First-principles data

C7H5N3O [P21/c] | r2SCAN+rVV10 | principal EFG component V$_{zz}$ at the O site 19.7 ×10²¹ V/m² | electric field gradient asymmetry η at the oxygen nucleus 0.21 | magnitude of the O quadrupole coupling constant 12.2 MHz | highest O NQR frequency 3.63 MHz
Fe$_5$IrNi$_2$ [I4/mmm] | r²SCAN | unscreened Drude plasma energy 5.35 eV | unscreened plasma energy (minimum over polarisation directions) 5.22 eV | lowest plasmon energy 14.19 eV | plasmonic figure of merit −ε′/ε″ at 633 nm 0.10 | absorptance averaged over the solar spectrum in the opaque limit 37 % | luminous transmittance of a 10 nm thick film 22 %
Ag$_3$CaO$_{13}$P$_3$ [P2$_1$/m] | r²SCAN | modulus of hydrostatic compression 63.7 GPa
InN$_8$Sc$_7$ [P4/mmm] | GGA-PBEsol | min. optical phonon freq. at Γ (imag. as negative) 89.31 1/cm